Ca3Pd2Au [P4/mmm]
functional: GGA-PBEsol
unit-cell volume: 128.9 Å³
number of formula units Z: 1

Pt2Ni3TiAl6 [Amm2]
functional: r²SCAN
unit-cell volume (24 atoms): 322.3 Å³

Co5RuTaTi [Pmm2]
functional: LAK
unit-cell volume: 99.63 Å³
number of atoms in the cell: 8
volume per atom: 12.45 Å³

SnRu [P213]
functional: r²SCAN
unit-cell volume (Z = 4): 137.1 Å³

Zn3MgF8 [Immm]
functional: SevenNet-l3i5+D3(BJ) (machine-learned potential)
unit-cell volume (24 atoms): 282.3 Å³

InAgCaSi2 [I-4m2]
functional: HSE
unit-cell volume: 210.5 Å³
number of atoms in the cell: 10

ZnLi4SeS2 [I-4m2]
functional: r²SCAN
unit-cell volume: 275.4 Å³
number of atoms in the cell: 16

InPtSr2 [Amm2]
functional: r²SCAN
unit-cell volume (8 atoms): 250.5 Å³